crystal	space group	functional	result
Ni4CuAl5	#187	GGA-PBEsol	unit-cell volume 123.7 Å³; number of formula units Z 1
Sr4LaFe4CrO15	#8	r²SCAN	volume of the conventional unit cell (Z = 2) 564.5 Å³; volume per atom 11.29 Å³